Calculated properties

## rhombohedral SrRhBr6 (R-3m, rhombohedral)
PBEsol results
remark: another spin order may be lower
magnetic moment per formula unit: 0.99 μB

## greenockite (CdS)
HSE06+D3 results
magnetic moment: 0.00 μB/formula unit

## tetragonal ZnGa2SnN4 (I-42m, tetragonal)
r2SCAN results
net magnetic moment: 0.00 μB per formula unit

## KMn3AsTe2 (Immm)
r2SCAN results
total spin moment per formula unit: 0.00 μB

## orthorhombic GdNi2Si (Cmcm, orthorhombic)
r2SCAN results
remark: the magnetic order is undecided
total magnetic moment: 7.31 μB/formula unit

## Ti3MoC2Se2 (P21/m)
PBE results
magnetic moment per formula unit: 0.00 μB

## LiAlSn2P4 (I-4)
r2SCANh results
net magnetic moment per formula unit: 0.00 μB

## TaFePt (P-62m)
PBE results
remark: another spin order may be lower
magnetic moment per formula unit: 2.06 μB

## rhombohedral Ta3C (R-3m, rhombohedral)
r2SCAN results
magnetic moment: 0.00 μB per formula unit

## rhombohedral Ac3N2 (R-3m, rhombohedral)
r2SCAN results
net magnetic moment per formula unit: 0.00 μB

## TaVN2 (P4/mmm)
r2SCAN results
remark: another spin order may be lower
total spin moment per formula unit: 2.07 μB

## monoclinic AlH2Cl (C2/m, monoclinic)
r2SCAN+D4 results
net magnetic moment: 0.00 μB/formula unit